BePdF6 (space group P1, #1)
functional: r2SCAN+rVV10
cell volume V: 88.00 Å³
number of formula units Z: 1
volume per atom: 11.00 Å³

Fr4K2I5Cl (space group P-3m1, #164)
functional: r2SCAN
cell volume V: 634.0 Å³
number of formula units Z: 1

Be2HgZn2Se5 (space group R3m, #160)
functional: PET-OMat-S (machine-learned potential)
volume of the unit cell (hexagonal axes, Z = 3): 670.3 Å³

HfNi3Ge2 (space group P6_3/mmc, #194)
functional: r2SCAN
unit cell volume: 159.7 Å³
number of atoms in the cell: 12
volume per atom: 13.31 Å³

Mn3Pd (space group Immm)
functional: r2SCAN
cell volume (Z = 2): 117.7 Å³
volume per atom: 14.71 Å³

Cd2B2SiO7 (space group P-42_1m, #113)
functional: PBEsol
unit-cell volume: 239.4 Å³
number of atoms in the cell: 24
volume per atom: 9.973 Å³

ZrVAg (space group P4/nmm)
functional: HSE06
cell volume: 107.3 Å³
number of formula units Z: 2

AuZn3 (space group Pm-3m, #221)
functional: PBE+D3(BJ)
unit-cell volume: 58.52 Å³
number of atoms in the cell: 4

K3InBr4 (space group Pm-3m, #221)
functional: r2SCAN+rVV10
unit cell volume: 279.5 Å³
number of formula units Z: 1

SnSi3 (space group R3m, #160)
functional: GFN1-xTB (tight binding)
unit-cell volume (hexagonal axes): 584.8 Å³
number of formula units Z: 6

Tb2Au2Zn15 (space group R-3m, #166)
functional: r2SCAN
cell volume V (hexagonal axes): 904.6 Å³
number of atoms in the cell: 57
volume per atom: 15.87 Å³

ScGa3O3 (space group C2/m, #12)
functional: r2SCAN
cell volume V (28 atoms): 400.1 Å³
volume per atom: 14.29 Å³

HfTaPdSi2 (space group Cm)
functional: HISS
volume of the conventional unit cell: 155.4 Å³
number of atoms in the cell: 10

KReBr6 (space group C2/c, #15)
functional: r2SCAN+rVV10
cell volume V (32 atoms): 972.2 Å³

Y2MnCo2 (space group Immm)
functional: r2SCAN
unit cell volume (10 atoms): 188.3 Å³

Hg3Cd3Se2Te4 (space group Pmm2, #25)
functional: PBEsol
unit-cell volume: 388.4 Å³
number of formula units Z: 1

PdAg7 (space group Fm-3m, #225)
functional: r2SCAN
volume of the conventional unit cell (32 atoms): 541.2 Å³

NaLi2WO3F3 (space group R3, #146)
functional: r2SCAN
cell volume (hexagonal axes): 334.1 Å³
number of formula units Z: 3
volume per atom: 11.14 Å³

Mg3SnO (space group Pm-3m, #221)
functional: PBEsol
cell volume V (Z = 1): 81.87 Å³
volume per atom: 16.37 Å³

InAl4BN6 (space group Cm, #8)
functional: r2SCAN
cell volume V (24 atoms): 251.8 Å³
volume per atom: 10.49 Å³

Ta3TiV2Cu2 (space group Pmm2, #25)
functional: SevenNet-0 (machine-learned potential)
cell volume V: 124.5 Å³
number of atoms in the cell: 8

ZrTa3C4 (space group Pm-3m, #221)
functional: r2SCAN
cell volume (8 atoms): 92.35 Å³

Cd2SnGeAs4 (space group Fmm2, #42)
functional: PET-OMat-S (machine-learned potential)
unit cell volume: 896.9 Å³
number of atoms in the cell: 32

TiCoPtAl (space group Pmmm, #47)
functional: MACE-MPA-0 (machine-learned potential)
volume of the unit cell (Z = 1): 55.40 Å³